r²SCAN predicts that rhombohedral Ca4Ag2Sn (R-3m) has a reflectivity at 450 nm of 50 %, a reflectivity at 550 nm of 63 %, a reflectivity at 633 nm of 61 % and a reflectivity at 650 nm of 60 %. r²SCAN predicts that orthorhombic CaAu10Zn2 (Fmmm) has a total DOS at the Fermi energy calculated with SOC of 0.28 per eV per atom. r²SCAN gives trigonal NbVGaC (P-3m1) an absorption cross section per unit volume of a small sphere in water from 400 to 700 nm of 11 μm²/μm³ and an absorption cross section per unit volume of a small sphere in water from 700 to 1350 nm of 5.3 μm²/μm³. HSE06 predicts that rhombohedral Ti4IrNi3 (R-3m) (+1.6% biaxial strain in the (0001) plane) has a density of states within about 0.2 eV of the Fermi energy of 0.834 states/eV per atom, an energy relative to the unstrained structure of 4.714 meV per atom and a mean biaxial stress (tension positive) of 2.889 GPa. r²SCAN gives Na3Sc2IrO6 (C2/m) a Sc 3d orbital occupancy per atom of 1.2, an occupied Sc 3d band centre relative to the VBM of -4.13 eV, an Ir 5d orbital occupancy per atom of 7.2, an occupied Ir 5d band centre relative to the VBM of -2.23 eV, an O 2p orbital occupancy per atom of 5.1 and an occupied O 2p band centre relative to the VBM of -3.75 eV. r2SCAN with spin–orbit coupling gives electrons in PtGeSe3 (C2/m) (remark: The undoped crystal's own electrons and holes change the coefficient by 10 μV/K or more up to 10¹⁸ per cm³ at 900 K, and the second set's often at heavier doping and lower temperature too. Those values hang on the gap, and on giving electrons and holes the same relaxation time. r2SCAN usually makes a gap too narrow. HSE06 gives these bands a gap of 1.34 eV) a maximum PF/τ at room temperature of 8.1 ×10¹⁰ W/(m K² s), a maximum PF/τ at 600 K of 20 ×10¹⁰ W/(m K² s) and a maximum PF/τ at 900 K of 32 ×10¹⁰ W/(m K² s). r2SCAN with HSE06 band edges predicts that interstitial N in 4H-AlN (P6_3mc) (remark: further charges may be stable) has a ZPL energy for hole capture by the -1 charge state of 2.78 eV, a Franck–Condon shift for hole capture at charge -1 of 1.12 eV, a mean energy of the phonons coupled to hole capture by a centre of charge -1 of 72 meV, a lower bound on the Huang–Rhys factor S for hole capture in charge state -1 of 15.4, a classical hole capture barrier (q = -1) of 0.62 eV and an emission maximum assuming radiative hole capture by a center of charge -1 of 1.66 eV. r2SCAN+rVV10 gives monoclinic BiSnSe3 (P2_1/m) a D(EF) of 0.32 per eV per atom. r²SCAN predicts that trigonal Hf2C (P-3m1) (remark: without LO-TO splitting) has a highest Γ-point phonon frequency of 563 cm⁻¹. HSE06 gives monoclinic NaDyNiWO6 (P2_1) an electronic part of the relative permittivity (εel) of 4.29, a refractive index (RI) of 2.07, a double refraction of 0.060, a reflectivity below the band gap of 0.122 and an electronic contribution to the polarizability of 14.1 Å³ per formula unit. r²SCAN predicts that orthorhombic CoNi2Be3 (Cmmm) has a free-carrier plasma energy without interband screening of 5.01 eV, a lowest of the three principal unscreened plasma energies of 4.91 eV, an energy of the lowest plasmon mode of 20.03 eV, a LSPR quality factor −ε′/ε″ (λ = 633 nm) of 0.11, an αs (opaque sample) of 39 % and a luminous transmittance T_lum for a 10 nm thin film of 23 %. r2SCAN+rVV10 gives monoclinic Cs3SnPTe2 (P2_1/c) a net magnetization of 0.0 μ_B/atom. r2SCAN+rVV10 gives amorphous Ta53Si21Al13Ti13 oxide (remark: a learned potential made the glass) a mass density of 5.634 g/cm^3, a Young's modulus of 91.284 GPa, a mean cation coordination number of 5.055, an avg. bond length of 1.870 Å and a formation energy per atom (E_form) of -3.046 eV/atom. HSE06 predicts that Tl2Te2Se3 (C2/m) has a calculated SOC-corrected band gap of 0.00 eV. r²SCAN predicts that rhombohedral SnGeN2 (R-3m) has an atomic volume of 14 Å³/atom. r²SCAN gives triclinic Li4IrO5 (P-1) an asymptotic Curie temperature of -187 K. PBEsol gives tetragonal Sc2S2Te (I4/mmm) (remark: doubtful: the gap is so narrow that the bands may be inverted) an electron effective mass of 0.24 m₀. r²SCAN gives tetragonal Sr5Zn2In (I4/mcm) a ρλ along the worst axis of 85.0 ×10⁻¹⁶ Ω m² and a transport spin polarization Pt of 20 %. PBEsol predicts that Hf5C4N (C2/m) has an enthalpy of formation of -1.2 eV/atom. r²SCAN gives hexagonal CaNi3PdB (P6/mmm) a hyperbolic bandwidth of 0.00 eV and an average interband contribution to Im(ε) in the 800–2500 nm range of 38. r2SCAN+rVV10 gives trigonal GdYPI2 (P3m1) a Gd spin moment magnitude (with SOC) of 7.02 μ_B. r²SCAN gives hexagonal Nb4C3N (P6_3/mmc) a bulk modulus of 312 GPa. r²SCAN gives rhombohedral CaMg2AgIn4 (R-3m) a shortest Ag–In distance of 2.96 Å, a shortest Mg–In distance of 2.97 Å and a shortest Ca–In distance of 3.23 Å. HSE06+D3 predicts that a 2D slab of rhombohedral Sb2SSe2 (R3m) (1 layer) has an energy of cleavage of 0.2 J m⁻².